r2SCAN run on Y2O2(CO3) (Cmcm) finished: bulk modulus = 139 GPa
r²SCAN+rVV10 run on RbTm₅S₈ (C2/m) finished: bulk modulus = 47 GPa
r²SCAN+U run on La2FeSbO7 (Imma) finished: bulk modulus = 171 GPa
r2SCAN run on AgCuGa2O4 (P-6m2) finished: bulk modulus = 167 GPa
r2SCAN run on Sc₅MgAl₃ (P6₃/mcm) finished: bulk modulus = 71 GPa
PET-OMat-S (machine-learned potential) run on FeRuNi₂Au₄ (P4mm), 1 + 1 superlattice finished: bulk modulus = 156 GPa
r2SCAN run on GeSb (R3m) finished: bulk modulus = 35 GPa
r2SCAN run on BaAg₂AlF₈ (P1̄) finished: bulk modulus = 49 GPa
r2SCAN run on cubic Laves phase CeOs₂ finished: bulk modulus = 220 GPa
PET-MAD-S 1.6+D3(BJ) (machine-learned potential) run on Rb₄TeHI (I4mm) finished: bulk modulus = 13 GPa
PBEsol run on Au₃Ag₂In (P6̄m2) finished: bulk modulus = 123 GPa
r2SCAN run on W3Mo3Al2 (R32) finished: bulk modulus = 251 GPa
r2SCAN run on calciborite (CaB₂O₄) finished: bulk modulus = 119 GPa
r²SCAN+rVV10 run on Sn₃Sb₂Se₆ (P3̄) finished: bulk modulus = 33 GPa
r2SCAN run on NiIr3 (R-3m) finished: bulk modulus = 327 GPa
r2SCAN run on NbMo2Te5I (Pmmn) finished: bulk modulus = 27 GPa